r2SCAN predicts that sodium calcium protactinium sulfide (Na₂Ca₃PaS₆) (No. 12) has an electric field gradient (EFG) Vzz at sodium nuclei of 0.107 ×10²¹ V/m², a ηQ(Na) of 0.22, a Na quadrupolar coupling constant CQ (absolute value) of 0.268 MHz and a highest Na NQR frequency of 0.135 MHz.
r2SCAN+U gives MoInOF₂ (No. 123) a nearest-neighbour Mo–O distance of 2.05 Å, a nearest-neighbour Mo–F distance of 2.13 Å and a nearest-neighbour In–F distance of 2.96 Å.
PBE predicts that orthorhombic tungsten ditelluride (remark: the same as without the splitting, since it is a metal in PBE) has a highest phonon frequency as q → 0 including the nonanalytic term of 234 cm⁻¹.
r2SCAN gives the Sc-Ru-In compound Sc₂RuIn₃ (No. 194) a formation energy per atom of -0.37 eV/atom.
r2SCAN+rVV10 shifted to the HSE06 gap gives cesium lithium hafnium selenide (CsLiHfSe₃) (No. 63) a long-wavelength index of refraction of 2.53, an optical permittivity ε_opt of 6.41, a refractive index at 589 nm of 2.87, a birefringence in the long-wavelength limit of 0.307, a birefringence at 589 nm of 0.623 and a photon energy at which the direct absorption coefficient reaches 1 μm⁻¹ of 1.95 eV.
r2SCAN+rVV10 gives a (100)-oriented C₁₅H₁₂CoN₆O₃ surface (No. 2) (outermost layer N (out of CNH₂), subsurface N, C (out of C₃NH), C, C, 2 C, H, C₂NH (out of C₃NH), C, C, NH, CH₂ (out of CNH₂) and H, from the bulk band edges) a valence band maximum below the vacuum level of 5.61 eV.
r2SCAN with HSE06 band edges gives Cl on O's site in GaAl7O12 (R-3) (site 18f at 0.0 0.16 0.25, in the growth that favours it most) an E_form at the VBM (q = +1) of 0.37 eV, an E_form at the VBM (q = 0) of 6.20 eV, an E_form at the VBM (q = -1) of 12.94 eV, an E_form at the VBM (q = -2) of 20.43 eV and an E_form at the VBM (q = -3) of 27.79 eV.
HSE06 gives magnesium aluminum silicide (MgAl₂Si₂) (No. 164) a computed VBM–CBM gap of 0.00 eV.
Experimentally, Ge4Sb2Te7 (R-3m) has a density of 6.408 g/cm³ (trigonal, calculated from lattice parameters). r2SCAN+rVV10 gives Ge4Sb2Te7 (R-3m) a shear modulus of 29.1 GPa, a Young modulus of 70.3 GPa, a Poisson coefficient of 0.21, a density of 6.34 g/cc, a bulk modulus of 38.6 GPa and an elastic anisotropy (universal index) of 1.1.
PBEsol predicts that tellurium-site selenium in platinum gold telluride (Pt₂AuTe₃) (No. 164) (1 in 18) has a ΔE_sub of -0.01 eV.
r2SCAN predicts that Y₃P₂Te (No. 164) has a plasma frequency ωp of 3.37 eV, an RMS Fermi velocity of 6.98 ×10⁵ m/s, a resistivity–mean free path product (ρλ) of 30.4 ×10⁻¹⁶ Ω m², a plasma frequency along the direction where it is lowest of 1.70 eV, a maximum plasma energy ħω_p of 3.95 eV and a resistivity × MFP along the best axis of 22.3 ×10⁻¹⁶ Ω m².
r2SCAN gives ZrV4W (F-43m) a μ_Zr of 0.03 Bohr magnetons and a μ_V of 0.07 Bohr magnetons.
r2SCAN gives Ga₁₀Pb₃GeO₂₀ (No. 12) an average Pb Bader charge of 1.45 e, an average Ga Bader charge of 1.96 e, an average Ge Bader charge of 2.53 e and an average O Bader charge of -1.32 e.
r2SCAN gives lanthanum scandium copper arsenide (LaScCu₂As₄) (No. 99) an average La Bader charge of 1.54 e, an average Sc Bader charge of 1.65 e, an average Cu Bader charge of 0.11 e and an average As Bader charge of -0.85 e.
r2SCAN gives CaPF₇ (No. 2) a bulk-to-shear modulus ratio of 2.58, a longitudinal sound velocity of 4.61 km s⁻¹, a shear wave velocity of 2.33 km s⁻¹, a mean acoustic wave velocity of 2.61 km s⁻¹, a θD of 342 K and a κph,min of 1.0 W m-1 K-1.
r2SCAN+U+rVV10 shifted to the HSE06 gap gives WRb₂Br₂Cl₄ (No. 139) a long-wavelength index of refraction of 1.93, an optical permittivity ε_opt of 3.72, a refractive index at 589 nm of 2.02, a birefringence in the long-wavelength limit of 0.009, a birefringence at 589 nm of 0.040 and a photon energy at which the direct absorption coefficient reaches 1 μm⁻¹ of 2.98 eV.